First-principles data

a-Ge$_{23}$Sb$_{15}$Se$_{43.4}$S$_{18.6}$; HSE (remark: a learned potential made the glass); computed gap without tail states: 2.325 eV
a-Ge$_{39}$Se$_{61}$; HSE (remark: a learned potential made the glass); computed gap without tail states: 2.044 eV
a-As$_{28}$S$_{72}$; r2SCAN+D3 (remark: a learned potential made the glass); computed gap without tail states: 2.169 eV
amorphous Ge28As21S51; HSE (remark: a learned potential made the glass); computed gap without tail states: 2.356 eV
a-Ga$_{14}$Ge$_{11.5}$As$_{24}$Se$_{50.5}$; HSE (remark: a learned potential made the glass); computed gap without tail states: 2.10 eV